First-principles data

At the AM05 level, Al3BP3Sb in Amm2 (remark: doubtful) shows an average ε∞ of 9.978 and a polarization-averaged long-wavelength refractive index of 3.159.

At the DFT (r2SCAN) level, the (201) facet of L10 NiPd shows a work function φ of 4.53 eV.

According to r2SCAN+D3(BJ), C4H8N10S8 in P-1, #2 (remark: doubtful) has an average electron effective mass of 1.91 m_e.

According to r2SCAN+rVV10, Pm-3m Pd3Sn(111) on R-3m Ge4As2Te7(0001) (remark: this method failed a lab check: work of separation) has an ideal work of separation (W_sep) of 1.09 J/m2.

At the DFT (r2SCAN) level, MgHgTe2 in P-4m2 (-1% biaxial strain in the (001) plane) shows a lowest zone-center optical phonon frequency (negative if imaginary) of 29.81 1/cm.

At the DFT (r2SCAN) level, Li2CuO2 in Immm (at 600 K) shows a size of cubic forces relative to harmonic forces in per cent for classical thermal motion of 28, a four-phonon percentage of the total scattering rate of heat-carrying phonons of 12 and a coherence contribution to lattice thermal conductivity in percent of 4.

At the DFT (r2SCAN) level, ordered Sr0.5Ca0.5Pd5 in Pmmm, #47 shows an interband ε2 at 3 eV of 9.4 and an interband ε2 at 5 eV of 4.5.

According to optPBE-vdW, Ca2Al3Ga5 in C222 has a cell volume per atom of 20.5 Å³/atom.

At the DFT (r2SCAN) level, MgNi6Zn6 in Immm, #71 shows a mean Bader effective charge QB of Mg of 1.63 e, a mean Bader effective charge QB of Ni of -0.37 e and a mean Bader effective charge QB of Zn of 0.10 e.

According to r2SCAN+SOC, CsNb2PS10 in Pc has a magnitude of the valence-band spin splitting of 3 meV, a conduction-electron spin splitting of 11 meV and a spin-splitting coefficient αCB of 0.14 eV Å.

At the DFT (r2SCAN) level, Ba3ZrRu2O9 in P63/mmc shows a hyperbolic bandwidth of 0.09 eV and a mean interband ε″ (800–2500 nm) of 3.0.

According to DFT (r2SCAN), C18H8N4O2 in C2/m (at 2 GPa) has an orientationally averaged effective hole mass (harmonic average) of 1.693 m_e.

At the r2SCAN+D3(BJ) level, HfSSe in P3m1 (remark: without LO-TO splitting) shows a highest optical phonon frequency at Γ of 324 1/cm.

At the HISS level, HfZrSbP in P-6m2 (on the lattice of HfZrAsP) shows a calculated band-gap energy of 0.00 eV.

At the r2SCAN+rVV10 level, Ge (100) covered by PbTe (100) shows an ideal work of separation (W_sep) of 0.859 J/m2 and a closest atomic contact across the interface of 2.67 Å.

At the DFT (r2SCAN) level, Mg2SiO4 in P-3m1 shows a maximum phonon frequency of 1085 1/cm, a maximum ωLO(Γ) of 1085 1/cm, an average phonon wavenumber of 468 1/cm, a θD (from mean phonon frequency) of 898 K, a widest phononic band gap of 143 1/cm and a zero-point energy of 87.1 meV per atom. As measured, Mg2SiO4 (forsterite, Pnma) has a Debye temperature of 766 K (from elastic constants, low-temperature limit).

According to DFT (r2SCAN), Rh2AuIn in P4/mmm, #123 has a DOS(EF) of 0.66 per eV per atom.

According to DFT (r2SCAN), Sr2Rh5B4 in Fmmm, #69 has a vibrational free energy F_vib at T = 50 K of 51 meV per atom, a vibrational free energy F_vib at T = 100 K of 48 meV per atom, a vibrational free energy F_vib at T = 200 K of 35 meV per atom, a vibrational free energy F_vib at T = 298 K of 14 meV per atom, a vibrational free energy F_vib at T = 600 K of -92 meV per atom and a vibrational free energy F_vib at T = 1000 K of -289 meV per atom.

At the DFT (r2SCAN) level, Pd8Bi in I4/mmm, #139 shows an absorption cross section per particle volume (C_abs/V) for a small sphere immersed in water, 400 to 700 nm of 17 μm²/μm³ and an absorption cross section per particle volume (C_abs/V) for a small sphere immersed in water, 700 to 1350 nm of 3.6 μm²/μm³.

At the r2SCAN+rVV10 level, CsGdS2 in R-3m, #166 (T = 600 K) shows a lattice contribution to the thermal conductivity of 1.7 W/m·K, a lattice contribution to thermal conductivity in the isotopically pure limit of 1.7 W/m·K, a lattice contribution to the thermal conductivity with 100 nm grains of 1.4 W/m·K, a phonon thermal diffusivity Dph of 1.2 mm²/s, a volumetric heat capacity at constant volume of 1.39 MJ/(m³ K) and a heat-capacity-weighted mean anharmonic linewidth relative to frequency (%) of 3.8.

According to RPBE, the (31-2) facet of Co5Ga4Ge in C2/m, #12 has an E_ads(H) from RPBE of -0.21 eV, an E_ads(Cl) from RPBE of -0.57 eV and a hydrogen adsorption energy minus chlorine adsorption energy calculated with the RPBE functional of 0.36 eV.

At the DFT (r2SCAN) level, the (10-10) facet of SrCu2GeS4 in P3_221, #154 (S termination above S and Sr) shows an E − E_VBM of occupied surface states of 0.29 eV, a depth of empty surface states below the conduction band minimum of 0.14 eV and an azimuthally averaged tensile surface stress of 0.1 N/m.

At the r2SCAN+SOC level, conduction electrons in Sb2TeSe2 in R-3m, #166 (remark: The undoped crystal's own electrons and holes change the coefficient by 10 μV/K or more up to 10¹⁸ per cm³ at 600 K and up to 10¹⁹ at 900 K, and the second set's often at heavier doping and lower temperature too. Those values hang on the gap, and on giving electrons and holes the same relaxation time. r2SCAN usually makes a gap too narrow. HSE06 gives these bands a gap of 0.50 eV) shows an absolute Seebeck coefficient S(T = 300 K) at doping level N = 1e+18 cm⁻³ of -345 μV K⁻¹, an absolute Seebeck coefficient S(T = 300 K) at doping level N = 1e+19 cm⁻³ of -191 μV K⁻¹ and an absolute Seebeck coefficient S(T = 300 K) at doping level N = 1e+21 cm⁻³ of -60 μV K⁻¹.

According to r2SCAN+D3(BJ), VW3S7Te in P3m1, #156 has a cell volume per atom of 18.6 Å³/atom.

According to DFT (r2SCAN), Sr2PtIrN2 in Pmmm, #47 has an elastic stiffness C11 of 389 GPa, an elastic stiffness C12 of 57.6 GPa, an elastic stiffness C13 of 43.6 GPa, an elastic stiffness C22 of 313 GPa, an elastic stiffness C23 of 56.6 GPa and an elastic stiffness C33 of 126 GPa.

At the r2SCAN+rVV10 level, Te (10-10) covered by TeO3 (11-20) shows an ideal work of separation (W_sep) of 1.23 J/m2, a closest atomic contact across the interface of 1.92 Å and an interface dipole of 1.39 eV.

At the DFT (r2SCAN) level, NdSb5O12 in R-3m, #166 shows an average electron effective mass of 1.40 m_e.

According to DFT (r2SCAN), CaNi2Al in P6_3/mmc, #194 has a bare Drude plasma energy of 5.55 eV, a minimum Drude plasma frequency over polarization directions of 3.25 eV, a lowest volume plasmon energy Ep of 6.31 eV, a plasmonic FOM (−Re ε/Im ε) at 633 nm of 0.32, an absorptance averaged over the solar spectrum in the opaque limit of 39 % and a visible light transmittance of a 10 nm film of 36 %.

At the DFT (r2SCAN) level, Tb3CuSnS7 in P6_3, #173 (remark: signs depend on the cell's orientation) shows a r33^ion of 0.90 pm/V, a r51^ion of -0.90 pm/V, a r13^ion of -0.61 pm/V and a r41^ion of -0.06 pm/V.

At the r2SCAN+rVV10 level, NaIrH2Cl8 in C2/m, #12 shows a hole effective mass along the b axis of 2.5 m_e, a hole effective mass along c of 4.9 m_e and a mh* normal to the bc plane of 24 m_e.

According to r2SCAN+rVV10 with HSE06 band edges, the Os (0001)/ML antimonene contact (remark: this method failed a lab check: a barrier's change between two contacts, against spectra) has an n-type Schottky barrier of 0.909 eV and a p-type Schottky barrier of 0.56 eV.

At the DFT (r2SCAN) level, β-HfMo2O8 in C2/c (-1.5% uniaxial strain along [100]) shows a calculated Eg^dir of 3.389 eV.